DFT results

crystal	symmetry	case	method	remark	result
TiTaNi2Al4	Pmm2	-	DFT-PBEsol	without LO-TO splitting	highest-frequency Γ mode without LO–TO splitting 378 cm-1
LuSbO$_4$	I4$_1$/a, No. 88	-	r²SCAN+D3(BJ)	doubtful	direction-averaged hole mass m$_h$ (harmonic mean) 2.740 m₀
In2(O2)F6	Fmmm	-	r²SCAN+rVV10	-	m$_e$*[100] 0.57 m₀; b-axis electron effective mass 0.59 m₀; conduction-band effective mass along c 1.7 m₀
MgAgSb	I-4c2	Ag vacancy, site 4a at 0 0 0.25, in the growth that favours it most	r²SCAN with HSE06 band edges	-	E$_f$(q = 0, E$_F$ = E$_{VBM}$) 0.18 eV; E$_f$(q = -1, E$_F$ = E$_{VBM}$) 0.18 eV
P4$_2$/nmc ZrO$_2$(101)/R$\bar{3}$ YI$_3$(0001) heterostructure	-	-	r²SCAN+rVV10 with HSE06 band edges	-	valence-band offset (ZrO$_2$ minus YI$_3$) -0.919 eV; conduction-band offset (ZrO$_2$ minus YI$_3$) 1.39 eV
ordered In$_{0.5}$Ga$_{0.5}$N	Cc, No. 9	$\mathrm{Al_{In}}$ (site 1 of 2), substituted fraction x = 1/12	DFT-r2SCAN	-	lattice parameter a 6.717 Å; length of lattice vector b 11.57 Å; lattice parameter c 5.402 Å; average distance from the dopant site to its 4 nearest neighbors 1.931 Å; relative change in volume per atom -1.637 %
Sr4Ca2Cd3Sb6	Pm	-	DFT-HSE06	-	theoretical min. direct gap 0.41 eV
BiMg$_2$KSe	P2$_1$/m, No. 11	-	r²SCAN+rVV10	-	net magnetic moment μ 0.00 μB per atom
Rb2PtAs2	Cmcm	electrons	r²SCAN with spin–orbit coupling	The undoped crystal's own electrons and holes change the coefficient by 10 μV/K or more up to 10¹⁹ per cm³ at 600 K and up to 10²⁰ at 900 K, and the second set's often at heavier doping and lower temperature too. Those values hang on the gap, and on giving electrons and holes the same relaxation time. r2SCAN usually makes a gap too narrow	thermoelectric power (TEP) at 300 K with doping of 1e+18 per cubic centimetre -633 uV/K; thermoelectric power (TEP) at 300 K with doping of 1e+19 per cubic centimetre -435 uV/K; thermoelectric power (TEP) at 300 K with doping of 1e+20 per cubic centimetre -241 uV/K; thermoelectric power (TEP) at 300 K with doping of 1e+21 per cubic centimetre -72 uV/K
ordered MgTe$_{0.25}$Se$_{0.75}$	R3m, No. 160	$\mathrm{F_{Te}}$, optimal growth conditions for forming the defect	r²SCAN+rVV10 with HSE06 band edges	-	formation energy (E$_F$ = E$_g$/2) 0.78 eV
GaNbGe	Fdd2, No. 43	(100) surface plane	DFT-r2SCAN	-	H$_2$ adsorption energy ΔE$_{ads}$ in the molecular state from r2SCAN -0.42 eV
MgTaCo4Ga2	P4/mmm	-	DFT-r2SCAN	-	net magnetic moment μ 0.20 μB per atom